First-principles data

Crystal, Symmetry, Method, Result
ordered GaTe0.5S0.5, R-3m, PET-OMat-S (machine-learned potential), conventional cell volume (hexagonal axes) 267.0 Å³; number of atoms in the cell 12
Ga3AsS3, Cm, r²SCAN+rVV10, volume of the conventional unit cell (Z = 2) 300.3 Å³
La6AsP3Se2, C2, r²SCAN+SOC, conventional cell volume (Z = 2) 680.6 Å³
Ti4Ru3Al, P4/mmm, HISS, volume of the unit cell 115.6 Å³; number of atoms in the cell 8
PdAuSn8, C222, DFT (PBE), cell volume V 512.7 Å³; number of formula units Z 2; volume per atom 25.63 Å³
NiAs2S4, C2/m, r²SCAN+rVV10, cell volume 298.6 Å³; number of formula units Z 2
bismuth iron garnet, R3c, r²SCAN+U, "unit cell volume (hexagonal axes, 120 atoms) 1427 Å³; volume per atom 11.89 Å³"
ordered Sc0.5Ga0.5N, P3m1, PET-OMAD-S+D3(BJ) (machine-learned potential), unit cell volume (4 atoms) 50.03 Å³; volume per atom 12.51 Å³
CuPtSn8, C222, HSE06 hybrid DFT, unit cell volume (20 atoms) 477.0 Å³; volume per atom 23.85 Å³
Cs2CdSbH, P21/m, AM05, unit cell volume 383.7 Å³; number of atoms in the cell 10
NaCuH2O2, C2, DFT (PBEsol), cell volume V (Z = 2) 129.8 Å³
Cs2PtC2, P-3m1, DFT (PBE), unit cell volume 150.8 Å³; number of atoms in the cell 5; volume per atom 30.15 Å³
Al7P5Sb2, R3m, r2SCAN meta-GGA, cell volume (hexagonal axes) 959.1 Å³; number of formula units Z 3
K2CaSnTe4, I-42m, r²SCAN+rVV10, volume of the unit cell (16 atoms) 561.1 Å³; volume per atom 35.07 Å³
ordered Ba0.5Sr0.5F2, P4/mmm, SCAN, cell volume V (6 atoms) 106.9 Å³; volume per atom 17.81 Å³
distrontium iridium tetroxide, Cmce, SCAN, cell volume 385.6 Å³; number of formula units Z 4
Co8Si, I4/mmm, r2SCAN meta-GGA, volume of the conventional unit cell (18 atoms) 195.5 Å³
Rb3KPo2, P-4m2, r²SCAN+rVV10, unit cell volume 314.6 Å³; number of formula units Z 1
Mg4CoPt3Sb4, P-43m, DFT (PBEsol), conventional cell volume 238.8 Å³; number of atoms in the cell 12
NaTl-type LiGa, -, PET-OMAD-S (machine-learned potential), cell volume V (16 atoms) 233.1 Å³
bismuth copper oxytelluride, P4/nmm, r2SCAN meta-GGA, unit cell volume 156.4 Å³; number of atoms in the cell 8
HoPt2Si2, I4/mmm, r2SCAN meta-GGA, unit cell volume 169.5 Å³; number of atoms in the cell 10
YbAu2, I4/mmm, r2SCAN meta-GGA, volume of the unit cell 124.9 Å³; number of atoms in the cell 6; volume per atom 20.82 Å³
TlSbSe2, P21/m, r²SCAN+rVV10, volume of the conventional unit cell (Z = 4) 448.2 Å³
TiV5Sb2, P-4m2, r2SCAN meta-GGA, unit cell volume 121.6 Å³; number of formula units Z 1
ordered Zn0.25Cd0.75Se0.25Te0.75, Amm2, HSE06 hybrid DFT, unit cell volume (16 atoms) 512.6 Å³
La3Pt4Ge2, C2/m, DFT (PBEsol), unit cell volume 397.2 Å³; number of atoms in the cell 18; volume per atom 22.07 Å³
ordered Fe2NiIn0.5Ga0.5, P-4m2, MACE-MPA-0 (machine-learned potential), conventional cell volume 103.9 Å³; number of atoms in the cell 8
Ga5BAs6, Pmm2, DFT (PBEsol), cell volume 252.0 Å³; number of atoms in the cell 12; volume per atom 21.00 Å³
ZnAl4P4S, R3m, HSE06 hybrid DFT, unit-cell volume (hexagonal axes) 612.7 Å³; number of atoms in the cell 30
GaIn2B2P4N, Imm2, PET-MAD-S 1.6 (machine-learned potential), cell volume V 323.5 Å³; number of atoms in the cell 20
Pu2SiO5, C2/c, r²SCAN+U, volume of the unit cell (Z = 8) 960.6 Å³